Computed values

lithium scandium protactinium selenide (LiScPaSe4) [Imma, no. 74] | r²SCAN+rVV10 | total magnetic moment per atom 0.00 μB per atom
iron germanide (Fe4Ge3) [P-3m1, no. 164] | r2SCAN | total magnetic moment per atom 0.00 μB per atom